{"formula": "Cs2MgZnP2", "sg": "Ibam", "xc": "r2SCAN+SOC", "magnitude of the valence-band spin splitting [meV]": 0.00, "valence-band spin-splitting constant [eV Å]": 0.00, "conduction-band spin splitting [meV]": 0.00, "conduction-band spin-splitting constant α [eV Å]": 0.00}
{"formula": "monoclinic BaSeF(110) surface", "sg": "C2/m", "xc": "DFT-r2SCAN", "remark": "perhaps lowered by a distortion", "surface energy γ [J m⁻²]": 0.3}
{"formula": "triclinic C14H12O2", "sg": "P-1", "xc": "r2SCAN+rVV10", "atomic volume [A^3/atom]": 10}
{"formula": "monoclinic magnesium hafnium tantalum nitride Mg3Hf2TaN6(100) surface", "sg": "C2/m", "case": "6.6 Å slab", "xc": "r2SCAN+SOC", "work function φ [eV]": 2.1}
{"formula": "cubic aluminum vanadium oxide AlVO4", "sg": "I-43d", "xc": "DFT-r2SCAN", "shear modulus [GPa]": 12, "Young's modulus [GPa]": 34}
{"formula": "Tl3NbSe4", "sg": "I-43m", "xc": "TPSSh", "atomic volume [A^3/atom]": 31}
{"formula": "monoclinic Sr2SbSnP", "sg": "P21/m", "xc": "PET-OMat-S (machine-learned potential)", "GH [GPa]": 12.43, "Young's modulus (Voigt–Reuss–Hill average) [GPa]": 32.77, "Voigt-Reuss-Hill Poisson ratio ν_VRH": 0.318, "longitudinal wave velocity of the polycrystalline aggregate [km/s]": 3.279, "polycrystalline transverse sound velocity [km/s]": 1.693, "Debye temperature from elastic wave velocities [K]": 173.8}
{"formula": "tetragonal gadolinium palladium silicide GdPd2Si2", "sg": "I4/mmm", "xc": "DFT-r2SCAN", "Gd 5d PDOS at EF (states/eV/Gd atom)": 0.59, "Gd 4f PDOS at EF (states/eV/Gd atom)": 0.037, "Pd 4d PDOS at EF (states/eV/Pd atom)": 0.31, "Si 3p PDOS at EF (states/eV/Si atom)": 0.32}